Simulation summary

| Formula | Symmetry | Case | Theory | Remark | Result |
|---|---|---|---|---|---|
| Ag2PdF4 | P21/c | (010) surface, 8.7 Å film | HSE06 | - | surface ionization potential (IP) 7.14 eV |
| CaTm2Ge4O12 | P4/nbm | - | HSE06 | 4f moments left out | total magnetic moment per atom 0.00 Bohr magnetons per atom |
| MnSc2Se4 | Fd-3m | (100) surface, ending in half a plane of Mn over Sc2Se4, from the bulk band edges | r2SCAN | - | surface ionization potential (IP) 5.71 eV |
| LiAlB2O5 | C2/c | - | r2SCAN | - | wavenumber of the highest-lying longitudinal polar phonon 1563 cm^-1 |
| Cs3Ag2CdCl9 | P-3m1 | - | r2SCAN+rVV10 | - | formation energy -1.54 eV atom⁻¹ |
| Y2Cr2O7 | I41/a | bands: r2scan, kelvin: 600 | r2SCAN+DMFT on the frontier bands at 600 K, paramagnetic | - | computed paramagnetic-state energy gap from dynamical mean-field theory applied to the frontier bands 1.2 eV; long-lived local moment from DMFT on the frontier bands 2 μ_B |
| Ba5Sb4 | Cmce | - | r2SCAN+rVV10 | - | elastic stiffness constant C44 14.1 GPa; elastic stiffness constant C55 19.7 GPa; elastic stiffness constant C66 7.5 GPa |
| Tb3CuSnS7 | P63 | Tb on Sn's site, in the growth that favours it most | r2SCAN with HSE06 band edges | further charges may be stable | defect formation energy E^f for a mid-gap Fermi level 1.40 eV |
| ScNiSi2 | Immm | - | r2SCAN | - | unscreened plasma energy of the conduction electrons 3.77 eV; lowest bare plasma energy over all polarisations 2.98 eV; lowest-energy plasmon 18.12 eV; solar absorptance of an opaque sample 47 %; luminous transmittance T_lum for a 10 nm thin film 23 %; width of the photon-energy range with hyperbolic dispersion 0.00 eV |
| LaInSiGe | P3m1 | - | PBEsol | - | bulk modulus B 69 GPa |
| Ti4RuFe3 | P4/mmm | (110) surface, 8.4 Å film | HSE06 | doubtful: it includes the strain energy of another functional's geometry | γ_surf 3.24 J m-2 |
| chalcopyrite BeSnP2 | - | - | r2SCAN | - | volume per atom 19.9 Å³ per atom |